tetragonal Ag2SrS2 (I41/amd)
functional: r2SCAN
cell volume: 477.6 Å³
number of formula units Z: 4
volume per atom: 23.88 Å³